First-principles data

Pt₂La₃ (#148) by DFT-r2SCAN → mean ε2 over 800–2500 nm (interband only, no Drude term) 48